Simulation summary

Compound  Symmetry  System  Theory  Margin from the conduction edge up to the lowest empty d level by G0W0 from HSE06 [eV]
Ag<sub>3</sub>Co<sub>2</sub>F<sub>7</sub>  No. 1  start: HSE06  spin-polarised G₀W₀@HSE06  3.03